Simulation summary

According to HSE12, As4CaMg5 in P-3m1, no. 164 (-4.5% biaxial strain in the (10-10) plane, other dimensions held) has a theoretical band gap E_g of 1.62 eV. According to r2SCAN, BaSn2Sr3 in Pmc2_1, no. 26 (remark: without LO-TO splitting) has a highest-frequency Γ mode without LO–TO splitting of 134 cm-1.